Compound; Space group; Method; Result
intermetallic Sr2PtZn4Ga3; P-4m2, No. 115; r2SCAN; total DOS at the Fermi energy calculated with SOC 0.36 per eV per atom
Ti2PdAu2; C2/m; r2SCAN; total DOS at the Fermi energy calculated with SOC 0.50 per eV per atom
FePt5; P4/mmm; r2SCAN; "total DOS at the Fermi energy calculated with SOC 1.08 per eV per atom; cohesive energy with SOC 5.19 eV atom⁻¹"
SrNi4Sn6; I-42m; r2SCAN; total DOS at the Fermi energy calculated with SOC 0.54 per eV per atom
intermetallic Hf5In; Cmmm, No. 65; r2SCAN; total DOS at the Fermi energy calculated with SOC 1.12 per eV per atom
intermetallic La3InSn4; Fmm2, No. 42; r2SCAN; total DOS at the Fermi energy calculated with SOC 0.15 per eV per atom
Mo2Pt9Zn; P4/mmm; r2SCAN; total DOS at the Fermi energy calculated with SOC 0.70 per eV per atom
La8NTe3S3; R-3m, No. 166; r²SCAN+rVV10; total DOS at the Fermi energy calculated with SOC 0.33 per eV per atom
Hf3Se2 (hafnium selenide); I4/mmm, No. 139; r²SCAN+rVV10; total DOS at the Fermi energy calculated with SOC 0.30 per eV per atom
Cu2HgSnSe2S2; C2, No. 5; r2SCAN; total DOS at the Fermi energy calculated with SOC 0.005 per eV per atom
intermetallic La2Pt2Ga; Cmmm, No. 65; r2SCAN; total DOS at the Fermi energy calculated with SOC 0.61 per eV per atom
intermetallic Ta3Nb4Sn; P4/mmm, No. 123; r2SCAN; total DOS at the Fermi energy calculated with SOC 0.93 per eV per atom
YRh2Ir3; P6/mmm; r2SCAN; "total DOS at the Fermi energy calculated with SOC 1.05 per eV per atom; cohesive energy with SOC 6.02 eV atom⁻¹"
Pt4AuZn10; R-3m; r2SCAN; total DOS at the Fermi energy calculated with SOC 0.27 per eV per atom
intermetallic Nb3V3Pt2; R32, No. 155; r2SCAN; "total DOS at the Fermi energy calculated with SOC 0.89 per eV per atom; cohesive energy with SOC 5.86 eV atom⁻¹"
intermetallic Ti9W4Co; P63/mmc, No. 194; r2SCAN; "total DOS at the Fermi energy calculated with SOC 1.02 per eV per atom; cohesive energy with SOC 5.50 eV atom⁻¹"
RhPoAt; C2/m; r²SCAN+rVV10; total DOS at the Fermi energy calculated with SOC 0.28 per eV per atom
Zr3Ti3Sn2Si (zirconium titanium tin silicide); P-62m, No. 189; r2SCAN; total DOS at the Fermi energy calculated with SOC 0.53 per eV per atom
Sc4PbC2Bi; P-6m2; r2SCAN; total DOS at the Fermi energy calculated with SOC 0.44 per eV per atom
Sc2Pt2Ga3Si (scandium platinum gallium silicide); Cm, No. 8; r2SCAN; total DOS at the Fermi energy calculated with SOC 0.25 per eV per atom
Ba6AsTe2Cl3; C2/m; r²SCAN+rVV10; total DOS at the Fermi energy calculated with SOC 0.36 per eV per atom
Hf2TiNiPd3As4; Pm; r2SCAN; total DOS at the Fermi energy calculated with SOC 0.14 per eV per atom
Ra3PI2; C2/m; r²SCAN+rVV10; total DOS at the Fermi energy calculated with SOC 0.46 per eV per atom
SrMn4Cm3O12; Pm, No. 6; r²SCAN+U; total DOS at the Fermi energy calculated with SOC 0.10 per eV per atom